r2SCAN meta-GGA run on La2RhAl3 [P63/mmc] finished: states at the Fermi level per eV per atom of its element (La 5d) = 0.96, states at the Fermi level per eV per atom of its element (La 4f) = 0.11, states at the Fermi level per eV per atom of its element (Rh 4d) = 0.75, states at the Fermi level per eV per atom of its element (Al 3p) = 0.26
r2SCAN meta-GGA run on PdIn4 [I4/mmm] finished: states at the Fermi level per eV per atom of its element (Pd 4d) = 0.15, states at the Fermi level per eV per atom of its element (In 5s) = 0.066, states at the Fermi level per eV per atom of its element (In 5p) = 0.42
r2SCAN meta-GGA run on YIr6Ge4 [P-6m2] finished: states at the Fermi level per eV per atom of its element (Y 4d) = 0.19, states at the Fermi level per eV per atom of its element (Ir 5d) = 0.44, states at the Fermi level per eV per atom of its element (Ge 4s) = 0.028, states at the Fermi level per eV per atom of its element (Ge 4p) = 0.095
r2SCAN meta-GGA run on Ta4Mo [I4/m] finished: states at the Fermi level per eV per atom of its element (Ta 5d) = 0.96, states at the Fermi level per eV per atom of its element (Mo 4d) = 0.51
r2SCAN meta-GGA run on Y3Zn3Al2 [Cmcm] finished: states at the Fermi level per eV per atom of its element (Y 4d) = 1.15, states at the Fermi level per eV per atom of its element (Zn 3d) = 0.018, states at the Fermi level per eV per atom of its element (Al 3p) = 0.33
r2SCAN meta-GGA run on ZrRhPd [Cm] finished: states at the Fermi level per eV per atom of its element (Zr 4d) = 0.52, states at the Fermi level per eV per atom of its element (Rh 4d) = 0.29, states at the Fermi level per eV per atom of its element (Pd 4d) = 0.15
r2SCAN meta-GGA run on MgTiPdZn [F-43m] finished: states at the Fermi level per eV per atom of its element (Ti 3d) = 1.67, states at the Fermi level per eV per atom of its element (Pd 4d) = 0.19, states at the Fermi level per eV per atom of its element (Zn 3d) = 0.019
r2SCAN meta-GGA run on SrAs2P [C2/m] finished: states at the Fermi level per eV per atom of its element (Sr 4d) = 0.007, states at the Fermi level per eV per atom of its element (As 4s) = 0.001, states at the Fermi level per eV per atom of its element (As 4p) = 0.017, states at the Fermi level per eV per atom of its element (P 3p) = 0.006
r2SCAN meta-GGA run on BaLa5Ag6 [Cmmm] finished: states at the Fermi level per eV per atom of its element (Ba 5d) = 0.76, states at the Fermi level per eV per atom of its element (La 5d) = 1.08, states at the Fermi level per eV per atom of its element (La 4f) = 0.13, states at the Fermi level per eV per atom of its element (Ag 4d) = 0.064
r2SCAN meta-GGA run on Ta6Ni16Si7 [Fm-3m] finished: states at the Fermi level per eV per atom of its element (Ta 5d) = 0.80, states at the Fermi level per eV per atom of its element (Ni 3d) = 0.60, states at the Fermi level per eV per atom of its element (Si 3p) = 0.22
r2SCAN+rVV10 run on LaInBi3 [P21/m] finished: states at the Fermi level per eV per atom of its element (La 5d) = 0.23, states at the Fermi level per eV per atom of its element (La 4f) = 0.081, states at the Fermi level per eV per atom of its element (In 5s) = 0.14, states at the Fermi level per eV per atom of its element (In 5p) = 0.15, states at the Fermi level per eV per atom of its element (Bi 6s) = 0.021, states at the Fermi level per eV per atom of its element (Bi 6p) = 0.28
r2SCAN meta-GGA run on CaRuSn4 [I4/mcm] finished: states at the Fermi level per eV per atom of its element (Ca 3d) = 0.19, states at the Fermi level per eV per atom of its element (Ru 4d) = 0.67, states at the Fermi level per eV per atom of its element (Sn 5s) = 0.043, states at the Fermi level per eV per atom of its element (Sn 5p) = 0.18